First-principles data

According to r²SCAN, Fe$_{4}$AlSi$_{3}$ (space group P4/mmm) has a magnetic moment of 0.00 μB/formula unit.

At the r2SCAN+U level, GaCrGeO$_{6}$ (space group P4$_{2}$nm) shows a magnetic moment of 1.00 μB/formula unit.

At the r²SCAN level, ScFe2In (space group Pmma) shows a magnetic moment of 0.00 μB/formula unit.

At the r2SCAN+rVV10 level, Cs$_{6}$RbTlO$_{4}$ (space group P3m1) shows a magnetic moment of 0.00 μB/formula unit.

According to HSE06, CaCd$_{3}$O$_{4}$ (space group Cmmm) has a magnetic moment of 0.00 μB/formula unit.

At the r²SCAN level, Sc$_{2}$Si$_{2}$O$_{7}$ (space group P2$_{1}$/c) shows a magnetic moment of 0.00 μB/formula unit.

At the r2SCAN+U+rVV10 level, CoMo(OH)$_{6}$ (space group P2$_{1}$) shows a magnetic moment of 0.00 μB/formula unit.

At the GGA-PBEsol level, Gd$_{2}$CoIr$_{5}$Pt$_{4}$ (space group Immm) (remark: another spin order may be lower) shows a magnetic moment of 15.15 μB/formula unit.

At the HISS level, VO (space group I$\bar{4}$m2) shows a magnetic moment of 0.00 μB/formula unit.

At the HSE06 level, PbCr$_{2}$O$_{5}$ (space group P2$_{1}$/m) (remark: not the ground state) shows a magnetic moment of 0.00 μB/formula unit.

According to r²SCAN, Sc$_{3}$Ni$_{8}$Au (space group R3m) (remark: the magnetic order is undecided) has a magnetic moment of 0.73 μB/formula unit.

At the r2SCAN+rVV10 level, Ag$_{2}$Bi$_{4}$Se$_{7}$ (space group R$\bar{3}$m) shows a magnetic moment of 0.00 μB/formula unit.